We ran r²SCAN+rVV10 on half-Heusler TiPtSn (F-43m) and found that its unit cell volume (Z = 4) is 234.7 Å³.
When CaMg2Bi2 (P-3m1) is calculated with RPBE, the unit cell volume (Z = 1) is 160.4 Å³.
We ran SOGGA11 on HfNb2WC3 (R3m) and found that its unit cell volume (hexagonal axes) is 264.9 Å³ and its number of atoms in the cell is 21.
We ran PBE on SrSi2O2N2 (Cmc21) and found that its unit cell volume (Z = 4) is 356.2 Å³.
We ran r²SCAN+U on FeTi3Nb2O12 (Pmna) and found that its unit cell volume is 397.1 Å³ and its number of atoms in the cell is 36.
We ran PBEsol on Ca4RhAu3 (R-3m) and found that its unit cell volume (hexagonal axes) is 523.6 Å³ and its number of formula units Z is 3.
When TiWMoCo (Imm2) is calculated with EAM (force field), the unit cell volume (8 atoms) is 122.7 Å³.
We ran HSE06 on Hf5Pb (Cmmm) and found that its unit cell volume is 272.3 Å³ and its number of formula units Z is 2.
When Pt2CuZn (I4/mmm) is calculated with r2SCAN, the unit cell volume (Z = 2) is 110.3 Å³ and the volume per atom is 13.79 Å³.
We ran PBE on WGe2SiO8 (Immm) and found that its unit cell volume is 238.7 Å³, its number of atoms in the cell is 24 and its volume per atom is 9.946 Å³.
When Ti5Al2C3 (R-3m) is calculated with r2SCAN, the unit cell volume (hexagonal axes) is 394.2 Å³, the number of atoms in the cell is 30 and the volume per atom is 13.14 Å³.
We ran r2SCAN on Cu2BiO4 (I41/a) (remark: doubtful) and found that its unit cell volume is 323.7 Å³ and its number of formula units Z is 4.
When KAuTe2 (C2/m) is calculated with HSEsol, the unit cell volume is 283.1 Å³ and the number of atoms in the cell is 8.
We ran SevenNet-0 (machine-learned potential) on ScSiO (R-3m) and found that its unit cell volume (hexagonal axes) is 266.4 Å³ and its number of atoms in the cell is 18.
We ran LDA on TaNb5S6 (P-31m) and found that its unit cell volume is 180.8 Å³, its number of formula units Z is 1 and its volume per atom is 15.07 Å³.
When CsCl-type LiPd (Pm-3m) is calculated with r2SCAN, the unit cell volume is 25.92 Å³ and the number of formula units Z is 1.
When omega-zirconium is calculated with HSE06, the unit cell volume (3 atoms) is 69.14 Å³.
When Sc2GaAlN4 (P4/mmm) is calculated with WC, the unit cell volume is 82.34 Å³ and the number of formula units Z is 1.
When NaAsSe2 (R-3m) is calculated with PBEsol, the unit cell volume (hexagonal axes, 12 atoms) is 271.6 Å³.
When Y4Ga3Si (Cm) is calculated with LDA, the unit cell volume (16 atoms) is 350.0 Å³.
When Sc6TiSe8 (Fm-3m) is calculated with r2SCAN, the unit cell volume is 1274 Å³ and the number of atoms in the cell is 60.
We ran MACE-MPA-0 (machine-learned potential) on SrLu2SnO6 (R32) and found that its unit cell volume (hexagonal axes) is 443.6 Å³, its number of formula units Z is 3 and its volume per atom is 14.79 Å³.
When AgAuY2O4 (P-6m2) is calculated with PBEsol, the unit cell volume is 129.3 Å³ and the number of atoms in the cell is 8.
We ran LDA on InAl4P5 (R3m) and found that its unit cell volume (hexagonal axes, 30 atoms) is 627.7 Å³.